DFT results

Task: estimate the r2SCAN+U result for Rb2MoF6 (P-3m1).
Answer: n-type DOS effective mass 6.8 m_0, effective density of states in the conduction band at room temperature 4.4e+20 per cm³, splitting between the lowest CB and the next like-spin CB 3.44 eV, separation between Ec↑ and Ec↓ 1.04 eV, hole eff. mass 15 m_0 and valence-band density-of-states effective mass 12 m_0